Formula; Space group; Case; Theory; Remark; Result
Ca2YBiO6; R3; -; r²SCAN; signs depend on the cell's orientation; "d22 (SHG) 7.07 pm/V; d33 (SHG) -5.85 pm/V; d31 (SHG) 3.29 pm/V; d11 (SHG) 2.61 pm/V"
Ti₂NbO₆; P3̄1m; -; r²SCAN+U; -; E_form -3.1 eV/atom
YbTc2O8; P-3m1; -; r²SCAN+rVV10; -; "optical dielectric constant (real part, 633 nm) 3.9; ε″(633 nm) 0.62"
TeSeO₆; R3̄; +1.2% uniaxial strain along [0001]; GGA-PBEsol; -; lowest optical phonon frequency at Γ (imaginary shown as negative) 204.4 1/cm
Rh₀.₁₃₃Al₀.₈₆₇P; F4̄3m; random alloy; HSE; -; calculated energy band gap 0.2 eV
MnCu2Ga; Fm-3m; started as I4/mmm; GGA-PBEsol; -; "second-order elastic constant C12 138.7 GPa; second-order elastic constant C44 103.0 GPa; maximum local spin moment 3.391 μ_B; total-energy difference E − E_Fm3̄m 0.46 meV per atom; Poisson's ratio (Hill) 0.386"
CaIrBN; P4/nmm; -; r²SCAN; metallic, and in good metals electrons carry most of the heat; "bulk modulus divided by modulus of rigidity 2.23; longitudinal speed of sound 5.74 km s⁻¹; sound velocity v_T (shear mode) 3.04 km s⁻¹; average sound velocity 3.40 km s⁻¹; characteristic Debye temperature Θ 428 K; lower limit of lattice thermal conductivity 1.2 W/m·K"
Sr2TaNbF14; Pm; +1.5% biaxial strain in the (001) plane; HSE06+BSE; -; "binding energy E_bind of the lowest momentum-direct exciton 3.104 eV; real part of the complex refractive index at 589 nm with excitonic effects 1.625"